Task: estimate the DFT-PBEsol result for NiZrGeAs [P4/nmm] (at 4 GPa).
Answer: change in cell volume -2.611 %

Q: What does DFT-PBEsol give for EuSrTi2O6 [I-42m] (pressure: 4 GPa)?
A: The change in cell volume is -2.025 %.